{"formula": "TiSrN₂", "sg": "P4/nmm, #129", "case": "Al substituting for Ti (Al_Ti), under the most favorable growth conditions for the defect", "xc": "r2SCAN with HSE06 band edges", "remark": "further charges may be stable", "midgap formation energy [eV]": 1.26}
{"formula": "BiAl₅Ca₅", "sg": "P6̄m2, #187", "xc": "r²SCAN", "Ca 3d projected DOS at the Fermi level (states/eV per Ca atom)": 0.11, "Al 3p projected DOS at the Fermi level (states/eV per Al atom)": 0.14, "Bi 6s projected DOS at the Fermi level (states/eV per Bi atom)": 0.008, "Bi 6p projected DOS at the Fermi level (states/eV per Bi atom)": 0.022}